Calculated properties

Task: estimate the DFT-r2SCAN result for L12 Pd3Mn.
Answer: density 10.46 g/cm³, energy above competing phases -1 meV/atom, cohesive energy 4.24 eV/atom and states at Fermi level 0.79 per eV per atom

Task: estimate the DFT-r2SCAN result for triclinic PdClF2 in P1.
Answer: nearest neighbours (Pd–F) 1.95 Å and nearest neighbours (Pd–Cl) 2.27 Å

Task: estimate the r2SCAN+rVV10 result for triclinic SnAgK2Cl8 in P-1.
Answer: calculated least direct gap 0.71 eV and calculated band gap with spin-orbit coupling 0.65 eV

Task: estimate the DFT-HSE06 result for Ni2TiO4 in Fd-3m.
Answer: sizes of the largest moments within atomic spheres (Ni) 1.71 μB and sizes of the largest moments within atomic spheres (O) 0.10 μB

Task: estimate the DFT-r2SCAN result for Co2UN2 in C2/c (remark: the magnetic order is undecided).
Answer: net moment 0.66 μB/atom

Q: What does DFT-r2SCAN give for Hf2GaAl6 in C2/m?
A: The mean Bader charge (Hf) is 0.86 e, the mean Bader charge (Ga) is -0.95 e and the mean Bader charge (Al) is -0.13 e.

Q: What does DFT-r2SCAN give for Au9Ga2Bi in P6/mmm?
A: The volume is 18.5 Å³/atom.

Task: estimate the DFT-r2SCAN result for monoclinic Y5O4F7 in C2.
Answer: nearest neighbours (Y–O) 2.16 Å and nearest neighbours (Y–F) 2.23 Å

Task: estimate the r2SCAN+U result for monoclinic AlCuF5 in C2/c.
Answer: volume 11.3 Å³/atom

Q: What does DFT-HSE06 give for CaTiS3 in P1?
A: The calculated band gap is 1.74 eV.

Task: estimate the r2SCAN with HSE06 band edges result for interstitial Sn in Sr2Sn in Pnma.
Answer: transition level above valence band (+1/0) 0.14 eV, transition level below conduction band (+1/0) 0.45 eV, transition level above valence band (0/-1) 0.47 eV, transition level below conduction band (0/-1) 0.13 eV, transition level above valence band (-1/-2) 0.58 eV and transition level below conduction band (-1/-2) 0.01 eV

Task: estimate the DFT-PBEsol result for tetragonal CdPd6Pt in P4/mmm.
Answer: volume 15.1 Å³/atom

Task: estimate the r2SCAN+rVV10 result for monoclinic InCd2LiSe4 in Cm.
Answer: calculated band gap 1.21 eV

Task: estimate the DFT-HSE06 result for Mg(NH3)2I2 in C2/m.
Answer: calculated band gap 4.77 eV

Q: What does r2SCAN+rVV10 give for selenium incorporated on the phosphorus sublattice in wurtzite-derived Zn2PN3 (1 out of 6)?
A: The net spin moment of the cell is 1 μB and the largest spin moment on one atom is 0.381 μB.

Task: estimate the DFT-r2SCAN result for amorphous HfSiAlOxNy (Hf:Si:Al = 67:26:7, O:N = 82:18) (remark: a learned potential made the glass).
Answer: static dielectric constant 15.856

Q: What does DFT-r2SCAN give for LaNiZnN in P4/nmm?
A: The nearest neighbours (Ni–N) is 1.80 Å, the nearest neighbours (La–N) is 2.39 Å and the nearest neighbours (Ni–Zn) is 2.41 Å.

Q: What does DFT-r2SCAN give for orthorhombic MgY2S4 in Pnma?
A: The elastic constant (C44) is 25.1 GPa, the elastic constant (C55) is 28.4 GPa and the elastic constant (C66) is 28.3 GPa.

Q: What does r2SCAN+rVV10 give for C14H11ClN2O in P-1?
A: The energy above hull is 247 meV/atom, the cohesive energy is 5.17 eV/atom and the density is 1.51 g/cm³.

Task: estimate the DFT-r2SCAN result for monoclinic Au4CuCa in C2/m.
Answer: mean Bader charge (Ca) 1.46 e, mean Bader charge (Cu) 0.29 e and mean Bader charge (Au) -0.44 e

Task: estimate the DFT-HSE06 result for trigonal Bi2RaO6 in P-31m.
Answer: calculated least direct gap 2.69 eV, calculated band gap with spin-orbit coupling 2.61 eV and calculated least direct gap with spin-orbit coupling 2.61 eV

Q: What does DFT-r2SCAN give for orthorhombic WVNb6 in Amm2?
A: The nearest neighbours (Nb–W) is 2.79 Å, the nearest neighbours (Nb–V) is 2.80 Å and the nearest neighbours (Nb–Nb) is 2.81 Å.

Q: What does r2SCAN+rVV10 give for triclinic C10H8F3NO in P-1?
A: The energy above hull is 288 meV/atom, the cohesive energy is 5.03 eV/atom and the density is 1.67 g/cm³.

Task: estimate the rVV10 result for monoclinic Ti2TaSe6 in C2/m.
Answer: density of states within about 0.2 eV of the Fermi level 0.470 states/eV per atom

Task: estimate the r2SCAN shifted to the HSE06 gap+SOC result for monoclinic PaRb2F7 in C2/c.
Answer: refractive index at 589 nm (at 7° from c) 1.54, refractive index at 589 nm (along b) 1.57 and refractive index at 589 nm (nearly perpendicular to the bc plane) 1.57

Task: estimate the r2SCAN+U result for monoclinic V3Zn2MgO8 in C2/m.
Answer: nearest neighbours (V–O) 1.94 Å, nearest neighbours (Zn–O) 1.94 Å and nearest neighbours (Mg–O) 2.04 Å

Q: What does BEEF-vdW, on RPBE's structures give for an orthorhombic MoTiB2(001) slab in Amm2?
A: The adsorption energy of H by BEEF-vdW is -0.61 eV, the adsorption energy of Cl by BEEF-vdW is -2.62 eV and the adsorption energy of H less that of Cl by BEEF-vdW is 2.01 eV.

Task: estimate the DFT-r2SCAN result for trigonal AgPtPd in P3m1.
Answer: energy of formation -0.04 eV/atom

Q: What does DFT-r2SCAN give for hexagonal Ga3RhCo2Zr3 in P-62m?
A: The Neel temperature is 322 K, the mean field temperature is 443 K, the Curie Weiss temperature is 157 K, the magnon bandwidth is 288 meV and the fastest magnon speed is 77 km/s.

Task: estimate the HSE06+SOC result for PtAsP in P213.
Answer: undoped conductivity over relaxation time (600 K) 0.00023 ×10¹⁸ per Ω m s and undoped conductivity over relaxation time (900 K) 0.017 ×10¹⁸ per Ω m s

Q: What does r2SCAN+rVV10 give for the 121Sb Mössbauer resonance in tetragonal SnAg3Ba2Sb4 in P-4m2?
A: The mean isomer shift against InSb is -0.56 mm/s.

Task: estimate the DFT-HSE06 result for chlorine incorporated on the oxygen site in amorphous Zr–Al–O (18.2 at.% Zr, 18.2 at.% Al and 63.6 at.% O) (mean value for the sites sampled) (remark: this method failed its lab check; a learned potential made the glass; only 1 of 6 sites gave a value).
Answer: effective correlation energy U (charge 0) 0.24 eV